Compound; Symmetry; System; Functional; Result
Ti3CdC; Pm-3m; -; r²SCAN; "lowest optical phonon frequency at Γ (imaginary shown as negative) 162.5 1/cm; λep 0.295; electronic mean free path at T = 300 K 4.427 nm"
CsTaB2O6; C2/m; -; r²SCAN; "ρ 4.92 g/cm³; energy above the convex hull of competing phases 50 meV/atom; cohesive energy (E_coh) 6.55 eV atom⁻¹"
aurostibite (AuSb2); -; 4 GPa; GGA-PBEsol; "DOS within ~0.4 eV of EF 0.392 states/eV per atom; Hill-averaged shear modulus GH 31.65 GPa; polycrystalline Young's modulus (Hill) 86.47 GPa; elastic stiffness c11 163.2 GPa; elastic stiffness c12 79.74 GPa; elastic stiffness c44 26.27 GPa"
Ga3SbTe2; P3m1; -; r2SCAN+rVV10 with independent particles and HSE06's gap, at long wavelengths; "Δn(ω→0) in the IPA 0.184; independent-particle refractive index in the long-wavelength limit 3.27"